- Ga₂In₂Se₃Te, nanosheet: WC calculated VBM–CBM gap 1.20 eV
- CrMoC in P3m1: DFT-PBEsol calculated VBM–CBM gap 0.00 eV